| Crystal | Space group | Case | Functional | Result |
|---|---|---|---|---|
| CaAu5Ga2 | Immm | - | r2SCAN | energy of formation -0.39 eV per atom |
| Mg9Al2P8(011) | Cc | - | r2SCAN | surface energy 0.77 J/m² |
| ZrGeO4 | P4/nbm | under biaxial strain of +2% in the (001) plane | evGW0@r2SCAN | calculated band gap 5.33 eV |
| CaGa2O4 | Pna21 | Ca_Ga–Ga_Ca double antisite, charge: 0 | r2SCAN | energy to exchange two nearby atoms 2.15 eV |
| Lu2CN | P4/mmm | - | r2SCAN | root-mean-square Fermi velocity 6.18 10⁵ m/s; plasma frequency along a 5.17 eV; plasma frequency along b 5.17 eV; plasma frequency along c 5.96 eV |
| NiPdGa | Pnma | - | r2SCAN | elastic constant (C11) 193 GPa; elastic constant (C12) 156 GPa; elastic constant (C13) 126 GPa; elastic constant (C22) 250 GPa; elastic constant (C23) 161 GPa; elastic constant (C33) 254 GPa |
| Y2Ni4AlGe3 | P-4m2 | - | r2SCAN | resistivity times mean free path along worst axis 20.6 ×10⁻¹⁶ Ω m² |
| Pd5ZnSb | P4/mmm | - | r2SCAN | states at the Fermi level 0.31 per eV per atom |
| K2TlCu2Cl7 | I4/mmm | - | r2SCAN+rVV10 | nearest neighbours (Cu–Cl) 2.39 Å; nearest neighbours (K–Cl) 3.09 Å; nearest neighbours (Tl–Cl) 3.35 Å |
| LaAlSe2 | Cm | - | AM05 | volume 24.1 Å³ per atom |
| MnNi3Al4 | P4/mmm | - | r2SCAN | density 5.75 g/cm³; energy above competing phases 7 meV/atom; cohesive energy 4.53 eV/atom; states at Fermi level 0.43 per eV per atom |
| FeZr6N4 | Cmcm | - | r2SCAN | field gradient Vzz (Fe) 3.75 ×10²¹ V/m²; field gradient's asymmetry (Fe) 0.99 |
| TlCuZrSe3 | Cmcm | for T = 300 K | r2SCAN | frequency below which heat is carried (50%) 69 cm-1; frequency below which heat is carried (90%) 148 cm-1 |
| Fr2ReBr6 | Fm-3m | - | r2SCAN+rVV10 shifted to the HSE06 gap | refractive index at long wavelengths 1.97; electronic permittivity 3.87; refractive index at 589 nm 2.05; Abbe number 14; onset of direct absorption at 1 per μm 3.05 eV; calculated onset above band gap 0.29 eV |
| CaAsP | C2 | - | r2SCAN | mean Bader charge (Ca) 1.42 e; mean Bader charge (As) -0.65 e; mean Bader charge (P) -0.77 e |
| Ag(100)/LaZn5(10-10) stack | - | - | r2SCAN+rVV10 | work of separation 2.08 J/m²; shortest distance across 2.45 Å; contact potential 0.18 eV |